Simulation summary

Compound  Symmetry  Case  Functional  Remark  Result
Cs2NaVSe4  P21/m  -  r2SCAN+rVV10  -  minimum vanadium–selenium bond distance d_min 2.25 Å; minimum sodium–selenium bond distance d_min 2.82 Å; minimum cesium–selenium bond distance d_min 3.56 Å
Sn2Al3PtY3  P-62m  -  r²SCAN  -  g(EF) 0.44 per eV per atom
AlIn2ScN4  P2/m  neutral vacant indium site (site 1 of 2), simulation box of 32 atoms  HSE  doubtful: the moment doesn't fit the electron count, so bands are partly filled on this k-mesh  calculated largest eigenvalue gap in the neighborhood of the Fermi level 1.635 eV; calculated gap between the highest occupied and lowest unoccupied levels 0.000 eV; total spin magnetic moment of the cell 2.25 μ_B; highest spin moment of any atom 0.297 μ_B
LaRh2Ga  Pmmn  -  r²SCAN  -  absorptive part of the interband relative permittivity at 3 eV 16; absorptive part of the interband relative permittivity at 5 eV 6.1